First-principles data

Fe2P-type Pd2Si | DFT-r2SCAN | unit cell volume (Z = 3): 127.0 Å³
cadmium magnesium zinc oxide CdMgZn2O4 [Amm2] | DFT-PBEsol | unit cell volume: 215.4 Å³ | number of formula units Z: 2 | volume per atom: 13.46 Å³
Hf-Ta-Al compound HfTaAl [P6_3/mmc] | DFT-PBEsol | unit cell volume: 107.2 Å³ | number of atoms in the cell: 6
YBi3Cr4O12 [Pm] | r2SCAN+U | unit cell volume (20 atoms): 230.0 Å³ | volume per atom: 11.50 Å³
Au-In-Sn-Bi compound Au2In2SnBi [R3m] | DFT-r2SCAN | unit cell volume (hexagonal axes, Z = 3): 458.3 Å³
barium aluminum zirconium oxide BaAl2ZrO6 [R32] | DFT-PBE | unit cell volume (hexagonal axes): 336.5 Å³ | number of atoms in the cell: 30 | volume per atom: 11.22 Å³
2H-CuFeO2 [P63/mmc] | r2SCAN+U | unit cell volume (Z = 2): 91.68 Å³
chalcopyrite CuAlSe2 [I-42d] | HSE06+D3 | unit cell volume: 335.7 Å³ | number of atoms in the cell: 16
RbOH [P2_1/m] | PBE+D3(BJ) | unit cell volume: 101.6 Å³ | number of atoms in the cell: 6
iridium indium silicide Ir3In3Si4 [Im-3m] | DFT-PBE | unit cell volume: 710.0 Å³ | number of atoms in the cell: 40 | volume per atom: 17.75 Å³
zirconium molybdenum oxide ZrMo2O8 [P-3m1] | r2SCAN+D3(BJ) | unit cell volume: 172.2 Å³ | number of atoms in the cell: 11
Zr-Ni-In compound Zr4Ni2In5 [P2/m] | DFT-r2SCAN | unit cell volume: 223.5 Å³ | number of atoms in the cell: 11 | volume per atom: 20.32 Å³